Task: estimate the r²SCAN+U result for LiV(PO4)F (P-1).
Answer: elastic stiffness constant C45 7.5 GPa, elastic stiffness constant C46 9.4 GPa and elastic stiffness constant C56 9.9 GPa

Q: What does r²SCAN+rVV10 give for C₂₈H₃₂N₆ (P1̄)?
A: The elastic stiffness constant C11 is 30.2 GPa, the elastic stiffness constant C12 is 3.0 GPa, the elastic stiffness constant C13 is 2.8 GPa, the elastic stiffness constant C22 is 20.6 GPa, the elastic stiffness constant C23 is 9.4 GPa and the elastic stiffness constant C33 is 20.3 GPa.

Task: estimate the r2SCAN meta-GGA result for MnFeB3 (Cmcm).
Answer: elastic stiffness constant C11 337 GPa, elastic stiffness constant C12 117 GPa, elastic stiffness constant C13 108 GPa, elastic stiffness constant C22 499 GPa, elastic stiffness constant C23 120 GPa and elastic stiffness constant C33 521 GPa

Q: What does r²SCAN+rVV10 give for C5H14AsF3O2P2 (P-1)?
A: The elastic stiffness constant C44 is 9.6 GPa, the elastic stiffness constant C55 is 4.8 GPa, the elastic stiffness constant C66 is 10.3 GPa, the elastic stiffness constant C14 is 0.7 GPa, the elastic stiffness constant C15 is -0.5 GPa and the elastic stiffness constant C16 is 2.0 GPa.